| crystal | space group | theory | spin magnetisation [T] |
|---|---|---|---|
| Co5Ni5Pt2 | C2/m, No. 12 | r2SCAN with spin–orbit coupling | 1.17 |
| Co2Pd3 | R-3m, No. 166 | r2SCAN with spin–orbit coupling | 0.82 |
| Ta2FeRh9 | P4/mmm | r2SCAN with spin–orbit coupling | 0.27 |
| Mn(PO4)F | P-1, No. 2 | r2SCAN with spin–orbit coupling | 0.45 |
| MoNi3Pt2 | C2/m | r2SCAN with spin–orbit coupling | 0.17 |
| Mn2NiPd9 | P4/mmm, No. 123 | r2SCAN with spin–orbit coupling | 0.80 |
| Cr3N2 | I4/mmm, No. 139 | r2SCAN with spin–orbit coupling | 0.48 |
| Ni2Pt3Ag | P-3m1, No. 164 | r2SCAN with spin–orbit coupling | 0.33 |